Computed values

C18H26N4O10S2 in P-1 by r²SCAN+rVV10 → energy above hull 157 meV/atom, cohesive energy 4.67 eV/atom, density 1.65 g/cm³
rock-salt PbTe in Fm-3m by r²SCAN+rVV10 → energy above hull 0.0 meV/atom, cohesive energy 3.29 eV/atom, density 8.13 g/cm³, formation energy with spin-orbit coupling -0.394 eV/atom; vs experiment: cohesive energy 2.41 eV per atom (heats of formation), density 8.2379 g/cm³ (single crystal, 303.2 K), formation enthalpy -70.7 kJ/mol (298 K)
In2CdSe3S in P1 by r²SCAN+rVV10 → energy above hull 17 meV/atom, cohesive energy 3.27 eV/atom, density 5.21 g/cm³
Mn3Tl2CsCl9 in R-3m by r²SCAN+U+rVV10 → energy above hull 20 meV/atom, density 4.38 g/cm³, formation energy with spin-orbit coupling -1.601 eV/atom